ZnK3F6 (P2_1/c, monoclinic)
functional: r2SCAN meta-GGA
μ_Zn: 0.30 μB

Pd4ZrHf2Si4 (Immm, orthorhombic)
functional: r2SCAN meta-GGA
optical absorption per unit volume of a small spherical particle in water between 400 and 700 nm: 13 μm²/μm³
optical absorption per unit volume of a small spherical particle in water between 700 and 1350 nm: 4.6 μm²/μm³

amorphous Y2O3, Si on Y's site, mean over sites
functional: HSE06 hybrid DFT
remark: this method failed its lab check; a learned potential made the glass
trap level E_t − E_v (+/-): 4.23 eV
trap depth E_c − E_t (+/-): 1.01 eV

Fe10O11 (P-1, triclinic)
functional: r²SCAN+U
iron 3d occupation number per atom: 6.1
normalized first moment of the occupied Fe 3d projected density of states about the VBM: -4.24 eV
oxygen 2p occupation number per atom: 5.2
normalized first moment of the occupied O 2p projected density of states about the VBM: -4.40 eV

Sn2Pd9Zr (P4/mmm, tetragonal)
functional: r2SCAN meta-GGA
CIE 1976 lightness: 84
redness (a*): -6
CIE 1976 b* coordinate: 4
C* (CIELAB color): 7

non-crystalline Ga0.63Zn0.37Ox
functional: r²SCAN+rVV10
remark: a learned potential made the glass
harmonic specific heat at 100 K: 0.219 J g⁻¹ K⁻¹
harmonic specific heat at 150 K: 0.317 J g⁻¹ K⁻¹
harmonic specific heat at 200 K: 0.392 J g⁻¹ K⁻¹
harmonic specific heat at 250 K: 0.450 J g⁻¹ K⁻¹
harmonic specific heat at 300 K: 0.492 J g⁻¹ K⁻¹
harmonic specific heat at 400 K: 0.547 J g⁻¹ K⁻¹

ZrSi2 (C2/c, monoclinic)
functional: r²SCAN+SOC
DOS near E_F (about ±0.4 eV): 0.254 states/eV per atom

TaCeO4 (I4_1/a, tetragonal)
functional: r²SCAN+U
formation energy per atom: -3.6 eV per atom

Zn2IrSr (R3m, rhombohedral)
functional: r2SCAN meta-GGA
hyperbolic window width: 0.00 eV
mean ε2 over 800–2500 nm (interband only, no Drude term): 28

SiB2F10 (I-4m2, tetragonal)
functional: HSE06 hybrid DFT
calculated minimum direct band gap: 10.60 eV

Au3SrBa2 (P-3m1, trigonal)
functional: r2SCAN meta-GGA
optical absorption per unit volume of a small spherical particle in water between 400 and 700 nm: 33 μm²/μm³
optical absorption per unit volume of a small spherical particle in water between 700 and 1350 nm: 13 μm²/μm³

Ti4NbS8 (R-3m)
functional: r2SCAN meta-GGA
C11: 172 GPa
C12: 46.0 GPa
C13: 49.8 GPa
C33: 137 GPa
C44: 58.4 GPa
C14: -14.6 GPa

GaAuTi2 (P4/mmm, tetragonal)
functional: r2SCAN meta-GGA
reflectivity at 450 nm: 49 %
reflectivity at 550 nm: 50 %
reflectivity at 633 nm: 49 %
reflectivity at 650 nm: 49 %

Cs2CdNp3S8 (Cm)
functional: r²SCAN+rVV10
mean net atomic charge of Cs from Bader analysis: 0.84 e
mean net atomic charge of Cd from Bader analysis: 1.01 e
mean net atomic charge of Np from Bader analysis: 2.05 e
mean net atomic charge of S from Bader analysis: -1.11 e

BeO(0001)A (P6_3mc)/NaRhO2(0001) (R-3m) interface
functional: r²SCAN+rVV10 with HSE06 band edges
hole barrier from BeO into NaRhO2: -3.49 eV
electron barrier from NaRhO2 into BeO: 2.86 eV

Cd4TeSe3 (Pmm2, orthorhombic)
functional: r2SCAN meta-GGA
Fröhlich binding energy for holes: 20 meV
electron Fröhlich polaron binding energy: 8 meV